Simulation summary

Crystal & Space group & System & Method & Remark & Result \\
\hline
orthorhombic S4 Sc2 Sr1 & Pnma & point defect V(Sr) & r²SCAN with HSE06 band edges & - & (2+/0) charge transition level above the VBM 0.18 eV; (2+/0) charge transition level below the CBM 2.15 eV; (0/2−) charge transition level above the VBM 0.51 eV; (0/2−) charge transition level below the CBM 1.82 eV \\
CdCN2 & R-3m & O on N's site & DD-RSH-CAM & - & (+/−) charge transition level above the VBM 3.37 eV; (+/−) charge transition level below the CBM 1.20 eV \\
orthorhombic Cd2 S3 Zn1 & Imm2 & point defect F(S), on the 2b lattice site at 0, 0.5, 0.72 & HSE06 & - & (+/0) charge transition level above the VBM 2.34 eV; (+/0) charge transition level below the CBM 0.03 eV \\
hexagonal As1 Ba1 Li1 & P-6m2 & point defect Eu(Li) & r²SCAN+rVV10 with HSE06 band edges & further charges may be stable & (+/0) charge transition level above the VBM 0.68 eV; (+/0) charge transition level below the CBM 0.54 eV \\
rhombohedral Ba3 O9 W2 & R-3c & point defect Ta(W) & HSE06 & further charges may be stable & (+/0) charge transition level above the VBM 0.56 eV; (+/0) charge transition level below the CBM 4.45 eV; (0/−) charge transition level above the VBM 0.95 eV; (0/−) charge transition level below the CBM 4.06 eV \\
amorphous Al40O60 & - & holes trapped by the film itself, site-to-site average & r²SCAN & the same calculation in HSE06 failed its lab check; a learned potential made the glass & (2+/+) charge transition level above the VBM -0.82 eV; (+/0) charge transition level above the VBM -0.13 eV; (2+/0) charge transition level above the VBM -0.48 eV \\
orthorhombic Ga2 Te5 & Cmc21 & point defect H(i) & HSE06 & - & (+/−) charge transition level above the VBM 0.67 eV; (+/−) charge transition level below the CBM 0.57 eV \\
tetragonal La10 Se19 & P42/n & point defect I(Se), Wyckoff position 2a (0.25, 0.25, 0.25) & HSE06 & - & (+/0) charge transition level above the VBM 1.04 eV; (+/0) charge transition level below the CBM 0.01 eV \\
cubic Dy2 O3 & Ia-3 & point defect C(O) & r²SCAN with HSE06 band edges & 4f levels left out & (4+/3+) charge transition level above the VBM 2.38 eV; (4+/3+) charge transition level below the CBM 3.11 eV; (3+/2+) charge transition level above the VBM 2.41 eV; (3+/2+) charge transition level below the CBM 3.07 eV; (2+/+) charge transition level above the VBM 3.02 eV; (2+/+) charge transition level below the CBM 2.47 eV \\
LaAsO4 & I41/a & Mg on La's site & HSE06 & - & (+/−) charge transition level above the VBM 1.21 eV; (+/−) charge transition level below the CBM 5.07 eV \\
3C-GaP & - & O(P)-Si(Ga) associate & r²SCAN & O_P–Si_Ga(-2) has rearranged away from the named sites & (0/2−) charge transition level above the VBM 1.61 eV \\
BiInS3 & P21/m & Bi vacancy & HSE06 & - & (2+/+) charge transition level above the VBM 0.20 eV; (2+/+) charge transition level below the CBM 1.77 eV; (+/−) charge transition level above the VBM 1.10 eV; (+/−) charge transition level below the CBM 0.87 eV; (−/3−) charge transition level above the VBM 1.17 eV; (−/3−) charge transition level below the CBM 0.80 eV \\
hexagonal Ba3 O9 Te2 & P63/mmc & point defect K(Ba), 4f (1/3, 2/3, z) with z = 0.56 & r²SCAN with HSE06 band edges & further charges may be stable & (0/−) charge transition level above the VBM 0.86 eV; (0/−) charge transition level below the CBM 3.63 eV \\
MgZnTe2 & I-42d & Li on Mg's site & r²SCAN+rVV10 with HSE06 band edges & - & (0/−) charge transition level above the VBM 0.11 eV; (0/−) charge transition level below the CBM 2.68 eV \\
SrBe3O4 & P-62c & C on O's site, site 2d at 2/3 1/3 0.25 & r²SCAN with HSE06 band edges & further charges may be stable & (4+/3+) charge transition level above the VBM 0.99 eV; (4+/3+) charge transition level below the CBM 4.73 eV; (3+/2+) charge transition level above the VBM 1.65 eV; (3+/2+) charge transition level below the CBM 4.07 eV; (2+/+) charge transition level above the VBM 1.89 eV; (2+/+) charge transition level below the CBM 3.83 eV \\
o-HfO2 & Pca21 & Si(Hf)-Si(Hf) associate & r²SCAN & - & (+/0) charge transition level above the VBM 0.41 eV; (0/2−) charge transition level above the VBM 3.80 eV \\